First-principles data

We ran r²SCAN+rVV10 on cubic zinc dinitrate (Zn(NO3)2) (space group Pa-3) and found that its ρ is 3.06 g/cm^3, its decomposition energy (negative if stable) is 9 meV/atom and its cohesive energy Ec is 3.78 eV atom⁻¹.